Within MACE-MPA-0+D3(BJ) (machine-learned potential), B2Se3 [P3121, #152] is found to have a unit cell volume (15 atoms) of 319.9 Å³.

Rb3KBa2Cu2 [P3m1, #156] was studied in DFT (r2SCAN), where its unit cell volume equals 466.9 Å³ and its number of formula units Z equals 1.